{"compound": "YCuAl3", "space_group": "I4mm", "method": "r2SCAN", "distance between the nearest copper and aluminum atoms [angstrom]": 2.34, "distance between the nearest yttrium and aluminum atoms [angstrom]": 3.08}
{"compound": "YHf2Ga4", "space_group": "No. 139", "method": "r2SCAN", "nearest-neighbour spacing d(Ga–Ga) [angstrom]": 2.63, "distance between the nearest hafnium and gallium atoms [angstrom]": 2.87, "distance between the nearest yttrium and gallium atoms [angstrom]": 2.96}
{"compound": "CuFeRhO4", "space_group": "No. 20", "method": "r2SCAN+U", "distance between the nearest copper and oxygen atoms [angstrom]": 1.96, "distance between the nearest iron and oxygen atoms [angstrom]": 2.02, "distance between the nearest rhodium and oxygen atoms [angstrom]": 2.04}
{"compound": "Rb3CuHg2Cl9", "space_group": "P-3m1", "method": "r2SCAN+rVV10", "distance between the nearest copper and chlorine atoms [angstrom]": 2.41, "distance between the nearest mercury and chlorine atoms [angstrom]": 2.61, "distance between the nearest rubidium and chlorine atoms [angstrom]": 3.59}
{"compound": "RuIrS4", "space_group": "No. 14", "method": "r2SCAN", "distance between the nearest ruthenium and sulfur atoms [angstrom]": 2.33, "distance between the nearest iridium and sulfur atoms [angstrom]": 2.34, "nearest-neighbour spacing d(S–S) [angstrom]": 2.34}
{"compound": "Mn4GaC2As", "space_group": "No. 187", "method": "r2SCAN", "distance between the nearest manganese and carbon atoms [angstrom]": 1.96, "distance between the nearest manganese and arsenic atoms [angstrom]": 2.49, "distance between the nearest manganese and gallium atoms [angstrom]": 2.68}
{"compound": "Ti4Ta2Nb2Mo", "space_group": "P-1", "method": "r2SCAN", "distance between the nearest titanium and molybdenum atoms [angstrom]": 2.63, "distance between the nearest tantalum and molybdenum atoms [angstrom]": 2.72, "distance between the nearest tantalum and niobium atoms [angstrom]": 2.78}
{"compound": "AlV2Se4", "space_group": "No. 227", "method": "r2SCAN", "distance between the nearest aluminum and selenium atoms [angstrom]": 2.40, "distance between the nearest vanadium and selenium atoms [angstrom]": 2.59}
{"compound": "CaHfIr", "space_group": "No. 129", "method": "r2SCAN", "distance between the nearest hafnium and iridium atoms [angstrom]": 2.65, "distance between the nearest calcium and iridium atoms [angstrom]": 3.18}
{"compound": "Ni12AlSi3", "space_group": "P4/mmm", "method": "r2SCAN", "distance between the nearest nickel and silicon atoms [angstrom]": 2.42, "nearest-neighbour spacing d(Ni–Ni) [angstrom]": 2.44, "distance between the nearest nickel and aluminum atoms [angstrom]": 2.46}
{"compound": "Tl3CrSb2Se6", "space_group": "No. 12", "method": "r2SCAN+rVV10", "distance between the nearest chromium and selenium atoms [angstrom]": 2.58, "distance between the nearest antimony and selenium atoms [angstrom]": 2.85, "distance between the nearest thallium and selenium atoms [angstrom]": 3.19}
{"compound": "LiCmPo2", "space_group": "No. 166", "method": "r2SCAN+rVV10", "distance between the nearest lithium and polonium atoms [angstrom]": 3.11, "nearest-neighbour distance d(Cm–Po) [angstrom]": 3.21}